First-principles data

r²SCAN gives TaPtAl (F-43m) a frequency of the highest polar LO mode of 296 1/cm.
r²SCAN gives LaMg2Au2Sn2 (R-3m) a zz component of the La electric-field-gradient tensor in its principal axis system of 4.11 ×10²¹ V/m², a lanthanum electric field gradient (EFG) asymmetry parameter of 0.00, a size of the La NMR quadrupolar coupling C_Q of 20.5 MHz, a position of the highest-frequency peak in the lanthanum NQR spectrum of 4.39 MHz, a zz component of the Mg electric-field-gradient tensor in its principal axis system of 1.10 ×10²¹ V/m² and a magnesium electric field gradient (EFG) asymmetry parameter of 0.00.
r2SCAN + spin-orbit coupling predicts that CsMnCl3·2H2O (Pcca) has a magnetocrystalline anisotropy constant of 0.015 MJ/m³.
HSE06 gives Na5CoO4 (Pbca) a largest sphere-integrated Co moment magnitude of 2.84 μ_B and a largest sphere-integrated O moment magnitude of 0.21 μ_B.
r²SCAN predicts that the (0001) surface of MgZn3 (R-3m) (ending in MgZn2 over 3 Zn) has an E_vac − E_F of 4.45 eV.
r2SCAN+rVV10 gives Cs2Y2UTe6 (C2/m) a zz component of the Cs electric-field-gradient tensor in its principal axis system of -8.44 ×10²¹ V/m², a cesium electric field gradient (EFG) asymmetry parameter of 0.02, a size of the Cs NMR quadrupolar coupling C_Q of 0.700 MHz, a position of the highest-frequency peak in the cesium NQR spectrum of 0.150 MHz, a zz component of the Y electric-field-gradient tensor in its principal axis system of 0.134 ×10²¹ V/m² and an yttrium electric field gradient (EFG) asymmetry parameter of 0.47.
LDA gives YRhGa (Pnma) a DOS within ~0.4 eV of E_F of 0.602 states/eV per atom.
HSE06 + spin-orbit coupling gives free holes in BaCaTa2O7 (Immm) a Seebeck coefficient (1e+18 cm⁻³ doping, 300 K) of 654 μV/K, a Seebeck coefficient (1e+19 cm⁻³ doping, 300 K) of 456 μV/K, a Seebeck coefficient (1e+20 cm⁻³ doping, 300 K) of 256 μV/K and a Seebeck coefficient (1e+21 cm⁻³ doping, 300 K) of 47 μV/K.